DFT-PBEsol predicts that BAsO4 (I-4, No. 82) (constrained to the BPO4 lattice) has an electron band mass of 0.63 mₑ.
rev-vdW-DF2 gives TeSe2 (P-3m1, No. 164) a D_calc of 5.86 g/cm³ and a Fermi-level density of states of 0.01 per eV per atom.
DFT-r2SCAN predicts that Ca3Hg4Te (calcium mercury telluride) (R-3m, No. 166) has a D_calc of 7.87 g/cm³, an energy above the convex hull of competing phases of 49 meV atom⁻¹, a cohesive energy (E_coh) of 2.12 eV atom⁻¹ and a Fermi-level density of states of 0.31 per eV per atom.
r2SCAN+U gives NaV2WO8 (sodium vanadium tungsten oxide) (P2, No. 3) an average volume per atom of 11.5 Å³/atom.
Experimentally, CdSe (P63mc) has a Poisson's ratio of 0.37, a longitudinal speed of sound of 3.57 km/s (single crystal, low temperature, resonant Brillouin scattering), a transverse speed of sound of 1.59 km/s and a Debye temperature of 181 K. DFT-PBEsol gives zinc-blende CdSe (F-43m) a ν_VRH of 0.363, a longitudinal wave velocity of the polycrystalline aggregate of 3.560 km s⁻¹, a polycrystalline transverse sound velocity of 1.648 km s⁻¹ and a Debye characteristic temperature from elastic data of 181.8 K.
r2SCAN+U predicts that K3FeO5 (I4/mcm) has a net magnetization of 0.33 μ_B/atom.
DFT (LDA) gives AlB2-type NbB2 (-0.5% axial strain in the [0001] direction) a DOS within ~0.2 eV of E_F of 0.330 states/eV per atom and a Fermi-surface average of v_F of 8.315 10⁵ m/s.
the Bethe-Salpeter equation (on r2SCAN's bands) gives AgNO3 (R3c, No. 161) a BSE binding energy of the lowest singlet exciton of 1.500 eV, an energy of the first bright exciton relative to the lowest singlet exciton of 474 meV, an energy spacing from the lowest singlet exciton (S_1) to the first nondark one of 474 meV, a total oscillator strength of the lowest bright exciton of 0.14 per nm³, an oscillator strength of the first bright exciton along its strongest polarization direction of 0.2 per nm³ and a singlet–triplet energy gap ΔE_ST of 326.3 meV.